1. Hg3Zn5S6Se2 (space group P3m1): Stillinger-Weber (force field) bulk modulus 79 GPa
2. Cs3Nb2O8Y (space group P-3m1, No. 164): DFT (r2SCAN) highest zone-centre vibration of the computed cell 878.0 cm⁻¹
3. Cl9K3NaNi2 (space group P-3m1, No. 164): r2SCAN+U magnetisation 0.097 T, spin polarisation at Fermi level 79 %
4. Cd2Ge2As3P (space group C2), (101) surface: DFT (r2SCAN) (remark: on (101), C next to Ge, H to Ge and P) barrier to splitting adsorbed CH4 in r2SCAN 1.72 eV, barrier to splitting gaseous CH4 in r2SCAN 1.628 eV, transition-state energy for splitting CH4 in r2SCAN 1.63 eV
5. hexagonal diamond Si (space group P6_3/mmc, No. 194), -1.5% (10-10) biaxial strain: B3LYP calculated smallest direct gap 2.137 eV [lab value: unstrained Si (diamond, Fd-3m): smallest direct gap 3.4 eV (approximate)]
6. Al4O11Y4 (space group P1, No. 1): DFT (r2SCAN) lattice thermal conductivity along a at 300 K by the Boltzmann equation in r2SCAN 9.26 W/(m K), lattice thermal conductivity along b at 300 K by the Boltzmann equation in r2SCAN 7.57 W/(m K), lattice thermal conductivity along c at 300 K by the Boltzmann equation in r2SCAN 10.38 W/(m K), free path beyond which half of the heat is carried at 300 K by the Boltzmann equation in r2SCAN 98.4 nm, mean lattice thermal conductivity with one isotope of each element at 300 K by the Boltzmann equation in r2SCAN 9.07 W/(m K), share of the heat-carrying phonons' scattering that is by four-phonon collisions at 300 K by the Boltzmann equation in r2SCAN 3.1 %
7. Al3IrSc3Si2 (space group P-62m, No. 189): DFT (r2SCAN) electrons per atom (filled shells, Si 3p) 3.2, band centre from the Fermi level (filled shells, Si 3p) -3.41 eV
8. TmRhSn (space group P-62m), (11-20) surface, ending in 2 Sn over 3 Rh: DFT (r2SCAN) work function 4.19 eV
9. π-BGdO3 (space group C2/c, No. 15), T = 300 K: DFT (r2SCAN) frequency below which heat is carried (50%) 59 cm-1, frequency below which heat is carried (90%) 128 cm-1
10. Al2Cu2HfNi2V (space group P-4m2, No. 115): DFT (r2SCAN) energy of formation -0.38 eV per atom
11. Fe3CoAl4 (space group P4/mmm), (104) surface, ending in Fe3CoAl4 over Fe3CoAl4: DFT (r2SCAN) work function 4.59 eV
12. AgCd2GaS4 (space group Pmn2_1, No. 31), (100) facet, S-terminated, with 2 Cd beneath, from the bulk band edges: hybrid DFT (HSE06) surface electron affinity 4.34 eV
13. AgMgP (space group P4/nmm, No. 129): DFT-LDA energy of formation -0.32 eV per atom
14. C4H8AgFN8 (space group P-1): r2SCAN+rVV10 shifted to the HSE06 gap onset of direct absorption at 1 per μm 5.24 eV, calculated onset above band gap 0.12 eV, onset of direct absorption at 10 per μm 5.27 eV, direct absorption at 589 nm 0.00 per μm, efficiency of an ideal solar cell 0.5 μm thick by direct absorption 0.0 %
15. α-Gd2S3: DFT (r2SCAN) mean Bader basin volume (Gd) 16.4 Å³, mean Bader basin volume (S) 26.2 Å³
16. Ca3RuGa3Ge2 (space group P-62m): DFT (r2SCAN) mean interband ε2 from 800 to 2500 nm 24
17. Cl8Li6Mg Suzuki phase: DFT (r2SCAN) calculated least direct gap 6.96 eV
18. C10H9N (space group P21/c): hybrid DFT (HSE06) calculated least direct gap 3.72 eV, calculated band gap with spin-orbit coupling 3.69 eV
19. AlAsCrO6 (space group P-31c, No. 163): hybrid DFT (HSE06) sizes of the largest moments within atomic spheres (Cr) 1.87 μB
20. GaPPt5 (space group P4/mmm, No. 123): rMS-RPBEl volume 14.9 Å³ per atom
21. AlSn3Zr12 (space group P4/mmm, No. 123): DFT (r2SCAN) wavelength (dip in reflectance) 580 nm, reflectance (dip in reflectance) 51 %
22. AgAlHg2Te4 (space group I-42m, No. 121), Hg monovacancy: hybrid DFT (HSE06) transition level above valence band (0/-2) 0.29 eV, transition level below conduction band (0/-2) 0.68 eV
23. Ir3NpO12Rb2 (space group R-3m, No. 166), 237Np Mössbauer resonance: DFT (r2SCAN) isomer shift against NpAl2 (Np) -59 mm/s
24. Na2O2 (space group P-62m): AFQMC on cohesion (against r2SCAN) correction by AFQMC to the cohesive energy 0.00 eV per atom